Calculations on TiTa14Nb in Cmmm with r2SCAN yield a plasma frequency ωp of 6.33 eV, a vF,rms of 4.73 ×10⁵ m/s, a bulk resistivity × electron mean free path of 6.26 ×10⁻¹⁶ Ω m², a smallest principal plasma frequency of 5.77 eV, a maximum plasma energy ħω_p of 7.22 eV and a ρ0λ along the best axis of 4.79 ×10⁻¹⁶ Ω m². Calculations on SrNiCu2Ga4 in R-3m with r2SCAN yield an optical absorption per unit volume of a small spherical particle in water between 400 and 700 nm of 19 μm²/μm³ and an optical absorption per unit volume of a small spherical particle in water between 700 and 1350 nm of 4.8 μm²/μm³. Calculations on Cs3Te2S in P-62m with r2SCAN+rVV10 yield a Cs 5p PDOS per atom integrated over occupied states of 6.0, a centroid of the occupied Cs 5p PDOS (E_VBM = 0) of -8.60 eV, a Te 5s PDOS per atom integrated over occupied states of 1.8, a centroid of the occupied Te 5s PDOS (E_VBM = 0) of -10.09 eV, a Te 5p PDOS per atom integrated over occupied states of 4.8 and a centroid of the occupied Te 5p PDOS (E_VBM = 0) of -1.38 eV. With r2SCAN, we obtain for Rh6Zn5In in Immm a R at λ = 450 nm of 51 %, a R at λ = 550 nm of 51 %, a R at λ = 633 nm of 47 % and a R at λ = 650 nm of 48 %. With r2SCAN+U, we obtain for Mn6Fe17O32 in P-1 a magnetic moment of 0.98 Bohr magnetons per atom. Calculations on a (100)-oriented film of Mg3Pt7 (about 14 Å thick ({110} on the underlying cubic axes), with Cd for the outermost Mg) with HSE06 yield an electron work function of 4.51 eV. With r2SCAN+rVV10, we obtain for RbI3 in Pnma a nearest-neighbour I–I distance of 2.88 angstrom and a Rb–I nearest-neighbor distance of 3.62 angstrom. With HSE06, we obtain for KLiScCl5 in C2/c a calculated E_gap of 5.23 eV. With HSE06, we obtain for Cs2PbHg2Te4 in C2/m a calculated E_gap of 1.10 eV. With r2SCAN+rVV10, we obtain for amorphous Si64Zn24Ti12 oxide (remark: a learned potential made the glass) a mean Born charge of O of -1.76 e, a mean Born charge of Si of 3.32 e, a mean Born charge of Ti of 3.99 e and a mean Born charge of Zn of 2.02 e. Measurements on GaSb0.25As0.75 (alloy, F-43m) find a band gap of 1.08 eV (film, 300 K, photoemission). Calculations on ordered GaSb0.25As0.75 in Pm with PBEsol yield a calculated E_gap of 0.00 eV. With r2SCAN, we obtain for Y3AgN in Imma an elastic stiffness constant C11 of 148 GPa, an elastic stiffness constant C12 of 64.5 GPa, an elastic stiffness constant C13 of 45.5 GPa, an elastic stiffness constant C22 of 138 GPa, an elastic stiffness constant C23 of 68.7 GPa and an elastic stiffness constant C33 of 166 GPa. Calculations on CaLaMg in P4/nmm with r2SCAN yield a shear modulus G of 17.0 GPa, an elastic modulus (E) of 41.5 GPa, a Poisson's ratio ν of 0.22, a mass density of 3.27 g/cc, a bulk modulus of 24.8 GPa and a universal anisotropy of 1.6. With r2SCAN, we obtain for LiCo6P4 in P-6m2 a Co 3d partial density of states at the Fermi level per eV per Co atom of 0.48 and a P 3p partial density of states at the Fermi level per eV per P atom of 0.14. Calculations on TiRu5CoAl5 in I-4m2 with rev-vdW-DF2 (remark: doubtful: it includes the strain energy of another functional's geometry) yield a formation energy from the elements of -0.67 eV per atom. Calculations on CoNi14As in Amm2 with r2SCAN yield a plasma frequency ωp of 3.87 eV, a vF,rms of 2.41 ×10⁵ m/s, a bulk resistivity × electron mean free path of 10.5 ×10⁻¹⁶ Ω m², a smallest principal plasma frequency of 3.82 eV, a maximum plasma energy ħω_p of 3.94 eV and a ρ0λ along the best axis of 9.30 ×10⁻¹⁶ Ω m². With r2SCAN, we obtain for YSc3Ru2 in P4/mmm an interband imaginary permittivity ε″ at 3 eV of 11 and an interband imaginary permittivity ε″ at 5 eV of 9.0. Calculations on the fluorine-strontium pair (F_O–Sr_Hf) in ordered Hf0.5Zr0.5O2 in Pc (an ordered alloy) with HSE06 yield a defect magnetic moment μ in the q = -1 state of 0 Bohr magnetons and a defect magnetic moment μ in the q = -3 state of 0 Bohr magnetons. Calculations on Rb2Mg2HF5 in P4/mmm with r2SCAN yield an electric field gradient Vzz at Rb of 0.46 ×10²¹ V/m², an EFG asymmetry parameter η at the Rb site of 0.15, a magnitude of CQ(Rb) of 1.47 MHz, a highest nuclear quadrupole resonance frequency of rubidium of 0.737 MHz, an electric field gradient Vzz at H of 0.46 ×10²¹ V/m² and an EFG asymmetry parameter η at the H site of 0.00. With RPBE, we obtain for a Ta2Cr3Si(10-10) slab in P63/mmc (slab: large) an energy of hydrogen adsorption with the revised Perdew–Burke–Ernzerhof (RPBE) functional of -0.97 eV, an energy of nitrogen adsorption with the revised Perdew–Burke–Ernzerhof (RPBE) functional of -2.44 eV and a ΔE_H* − ΔE_N* (RPBE) of 1.466 eV. Calculations on SrTiSi2O7 in Cmcm with HISS yield a calculated E_gap of 6.86 eV. With PBEsol, we obtain for ordered Hg0.6Zn0.4Se0.4Te0.6 in R3m a calculated E_gap of 0.00 eV. Calculations on FeNbVO6 in P1 with PBEsol+DMFT yield a max. long-lived d moment (PM state) of 3.732 Bohr magnetons and a maximum short-time (τ = 0) d-shell moment of 3.778 Bohr magnetons. With r2SCAN, we obtain for SrCuAl2Si in I4mm an unscreened plasma energy of the conduction electrons of 4.43 eV, a minimum Drude plasma frequency over polarization directions of 2.40 eV, a first (lowest) plasmon energy of 13.98 eV, a solar energy absorption of an opaque layer of 46 %, a visible light transmittance of a 10 nm film of 19 % and a bandwidth of hyperbolic dispersion of 0.42 eV.